Calculated properties

Within r2SCAN with HSE06 band edges, Gd at the Zn position (Gd_Zn) in monoclinic ZnBe₂Se₃ in Cc is found to have a zero phonon line (hole capture at charge 0) of 2.80 eV, a relaxation energy (hole capture at charge 0) of 0.18 eV, a mean phonon energy (hole capture at charge 0) of 45 meV, a lower bound on the Huang Rhys factor (hole capture at charge 0) of 4.1, a classical barrier to nonradiative capture (hole capture at charge 0) of 9.36 eV and an emission peak if radiative (hole capture at charge 0) of 2.62 eV.